| Formula | Space group | Functional | Remark | Result |
|---|---|---|---|---|
| Mg2CdZnSe4 | Cm | PBEsol | - | unit cell volume 410.4 Å³; number of formula units Z 2 |
| orthorhombic MgSiN$_{2}$ | - | r2SCAN | - | cell volume (Z = 4) 169.6 Å³ |
| Mg$_{3}$Au$_{2}$Ga$_{2}$ | Cmmm | r2SCAN | - | unit cell volume (Z = 2) 250.0 Å³; volume per atom 17.86 Å³ |
| Cu$_{5}$Co$_{2}$PtNi$_{6}$ | Cm | PET-OMat-S (machine-learned potential) | - | conventional cell volume (28 atoms) 324.2 Å³ |
| HfSeS | Cm | PET-OMat-S+D3(BJ) (machine-learned potential) | - | cell volume V 415.0 Å³; number of atoms in the cell 18 |
| As2Te3 | Pmn21 | rev-vdW-DF2 | - | unit-cell volume 337.3 Å³; number of atoms in the cell 10 |
| Si3TeO8 | C2 | PBEsol | - | unit-cell volume (24 atoms) 334.4 Å³ |
| Zr2PbC | P63/mmc | r2SCAN | - | unit-cell volume (8 atoms) 149.4 Å³ |
| ZrGeSi | Fdd2 | r2SCAN | - | unit cell volume (Z = 8) 415.9 Å³ |
| Hf2Si2PI | P4mm | PBEsol | - | cell volume V (Z = 1) 112.5 Å³ |
| AgOCN | P2$_{1}$/m | optB86b-vdW | - | conventional cell volume 119.9 Å³; number of formula units Z 2 |
| FePb$_{2}$TaO$_{6}$ | Fm$\bar{3}$m | SevenNet-0 (machine-learned potential) | not the ground state | volume of the conventional unit cell 526.2 Å³; number of atoms in the cell 40 |